With r2SCAN meta-GGA, we obtain for the cesium lanthanum rhodium germanide CsLaRh4Ge4 (P4/mmm, #123) a ΔE_f of -0.71 eV per atom.
Calculations on the barium europium gadolinium oxide BaEuGd2O5 (Cmcm, #63) with DFT (PBE) yield a D_calc of 7.53 g/cm3, an E_hull (compound itself excluded from the hull) of 33 meV atom⁻¹, a cohesive energy E_c of 6.06 eV per atom and a density of states at the Fermi energy of 0.30 per eV per atom.